## La2Ni2Se [R-3m]
DFT (r2SCAN) results
remark: the magnetic order is undecided
total spin moment: 0.34 μB/formula unit

## Sr₂OTe [P4/nmm, No. 129]
r²SCAN+rVV10 results
total spin moment: 0.00 μB/formula unit